Calculated properties

Sr4GaAs4 [#137]
functional: r2SCAN+rVV10
Ga 4s electron count per atom (filled states): 1.1
occupied Ga 4s band centre relative to EF: -7.02 eV
Ga 4p electron count per atom (filled states): 2.1
As 4s electron count per atom (filled states): 1.7
occupied As 4s band centre relative to EF: -9.63 eV
As 4p electron count per atom (filled states): 4.5

Bi3InMo2O12 [C2/c], Mo vacancy, in the growth that favours it most
functional: r2SCAN with HSE06 band edges
remark: further charges may be stable
E_f(q = -6, EF = E_VBM): 17.80 eV

VMo5Al2 [P-4m2]
functional: DFT (r2SCAN)
optical dielectric constant (real part, 633 nm): 5.5
optical dielectric constant (imaginary part, 633 nm): 32

FeGaO3 [#167], statistically disordered mixed crystal
functional: r2SCAN+U
site-averaged size of the atomic-sphere spin moment on iron: 3.92 μB
site-averaged size of the atomic-sphere spin moment on oxygen: 0.07 μB

AgMnInS3 [#1]
functional: PET-OMat-S (machine-learned potential)
modulus of rigidity (Hill average): 14.29 GPa
VRH Young's modulus: 39.37 GPa
maximum phonon frequency at Γ (simulation cell): 317.0 1/cm
ν (Hill average): 0.378
longitudinal sound speed in the polycrystalline material: 4.108 km/s
vt (polycrystal): 1.820 km/s

Fe2VSe4 [#12]
functional: hybrid DFT (HSE06)
calculated E_gap: 0.19 eV

calcium peroxide [#33]
functional: DFT (PBEsol)
lowest zone-centre optic mode frequency (negative when imaginary): 133.9 1/cm
average ε∞: 3.512
directionally averaged long-wavelength refractive index: 1.874
experimental value: CaO2 (tetragonal, I4/mmm): refractive index 1.895 (at 589 nm)

HfCo2Al5 [#139], Au_Co center, on 1 of 8 sublattice sites
functional: r2SCAN+rVV10
density of states within about 0.4 eV of the Fermi energy: 0.377 states/eV per atom

Sr6BiFe(BO3)6 [#148]
functional: r2SCAN+U
mean local plus induced spin moment per Fe atom: 5 μB

Sr3NiAu [#12]
functional: DFT (r2SCAN)
Bader partial charge averaged over Sr sites: 1.03 e
Bader partial charge averaged over Ni sites: -1.27 e
Bader partial charge averaged over Au sites: -1.81 e

B19 WIr
functional: DFT (PBEsol)
density of states within about 0.2 eV of the Fermi energy: 0.607 states/eV per atom
average Fermi velocity: 5.903 10⁵ m/s
modulus of rigidity (Hill average): 205.5 GPa
VRH Young's modulus: 518.7 GPa
ν (Hill average): 0.262
longitudinal sound speed in the polycrystalline material: 5.481 km/s

Zn7SeTe6 [#160]
functional: DFT (r2SCAN)
V/N: 27.7 Å3/atom

magnesium chromite (100) surface [#227]
functional: DFT (r2SCAN)
surface formation energy: 1.61 J m⁻²

Ac2N2Se [#15]
functional: DFT (r2SCAN)
electron band mass: 0.43 m_0

ordered Mg0.5Hg0.5S [#115]
functional: DFT (r2SCAN)
hole effective mass mh* in the (001) plane: 0.92 m_0
m*h,∥c: 1.3 m_0

tantalum oxyphosphate [#62]
functional: DFT (r2SCAN)
formation enthalpy: -2.81 eV atom⁻¹

Ba2Ta2O7 [#12], p-type transport
functional: HSE06 + SOC
thermoelectric power at 900 K and a carrier density of 1e+18 cm⁻³: 829 uV/K
thermoelectric power at 900 K and a carrier density of 1e+19 cm⁻³: 631 uV/K
thermoelectric power at 900 K and a carrier density of 1e+20 cm⁻³: 433 uV/K
thermoelectric power at 900 K and a carrier density of 1e+21 cm⁻³: 237 uV/K

Pd3FeAg2 [#123]
functional: EAM (force field)
remark: doubtful: it relaxed to a cell whose proportions differ from the given one's by over 8%
C44: 59.73 GPa
ν (Hill average): 0.368
longitudinal sound speed in the polycrystalline material: 4.348 km/s
vt (polycrystal): 1.984 km/s
Debye characteristic temperature from elastic data: 270.4 K

Cd5SSeTe3 [#8], biaxially strained by +4.5% in the (001) plane, cell otherwise fixed
functional: hybrid DFT (HSE06)
remark: doubtful: two programs disagree under PBEsol
E_strain: 33.32 meV atom⁻¹

tetragonal Cr5B3(101) on tetragonal ZnSnP2(100)
functional: r2SCAN+rVV10
remark: this method failed a lab check: work of separation
work of separation: 3.03 J m⁻²

bis(hydrazine)manganese(II) chloride [#12]
functional: r2SCAN+rVV10
mean on-site force constant Φii of Mn: 121 N/m
mean on-site force constant Φii of N: 753 N/m
mean on-site force constant Φii of H: 271 N/m
mean on-site force constant Φii of Cl: 44 N/m

SrYAuSi3 [Fmmm]
functional: DFT (r2SCAN)
N(EF): 0.37 per eV per atom

C4H14F5N2Sc [#72]
functional: r2SCAN+rVV10
Bader partial charge averaged over N sites: -1.16 e
Bader partial charge averaged over H sites: 0.24 e
Bader partial charge averaged over Sc sites: 2.25 e
Bader partial charge averaged over C sites: 0.16 e
Bader partial charge averaged over F sites: -0.80 e

Hf3Co8Zn [#160]
functional: DFT (r2SCAN)
formation enthalpy: -0.23 eV atom⁻¹